At the DFT-LDA level, MnRu2PtNi4 (space group P4/mmm) shows a cell volume V (Z = 1) of 92.53 Å³. According to MACE-MPA-0 (machine-learned potential), MgLaGa2 (space group P4/mmm) has a cell volume V of 95.08 Å³ and a number of atoms in the cell of 4.